Values from experiment

Experiments find that CeRu2Si2 has a Sommerfeld coefficient of 370 mJ/(mol K²).
Experiments find that Ti (normal state) has a Sommerfeld coefficient of 3.24 mJ/(mol K²).
Experiment gives EuRu4Sb12 (Im-3, filled skutterudite) a Sommerfeld coefficient of 72.9 mJ/(mol K²).
Experiment gives Sr (rough value) a Sommerfeld coefficient of 3.64 mJ/(mol K²).
Experiment gives Nb0.139Mo0.323Ru0.347Rh0.091Pd0.100 (hcp) a Sommerfeld coefficient of 3.27 mJ/(mol K²).
Experiment gives Ti0.6899Nb0.3046Mn0.0055 (Im-3m, bcc, beta-annealed and quenched) a Sommerfeld coefficient of 10.07 mJ/(mol K²).
Experiment gives Ag a Sommerfeld coefficient of 0.659 mJ/(mol K²).
Experiments find that UCu5.9Al6.1 (I4/mmm, ThMn12 type, approximate, heavy fermion state) has a Sommerfeld coefficient of 800 mJ/(mol K²).
Experiments find that CeNi2 (Fd-3m, MgCu2 type, low-temperature linear term) has a Sommerfeld coefficient of 29.4 mJ/(mol K²).
Experiments find that Lu has a Sommerfeld coefficient of 8.194 mJ/(mol K²).
Experiment gives CeB6 (low-temperature antiferromagnetic state) a Sommerfeld coefficient of 249.9 mJ/(mol K²).
Experiment gives UAl2 (spin-fluctuation enhanced; fit with T^2 ln T term, 1.3 to 8 K) a Sommerfeld coefficient of 131.31 mJ/(mol K²).
Experiments find that CeSn3 has a Sommerfeld coefficient of 64.8 mJ/(mol K²).
Experiment gives CeCoIn5 (normal state, extrapolated to 0 K) a Sommerfeld coefficient of 350 mJ/(mol K²).
Experiment gives UAl2 (Fd-3m, polycrystal, C15 cubic Laves, linear term from 9-30 K data, above the low-temperature spin-fluctuation upturn) a Sommerfeld coefficient of 90 mJ/(mol K²).
Experiment gives Ir (fcc) a Sommerfeld coefficient of 3.15 mJ/(mol K²).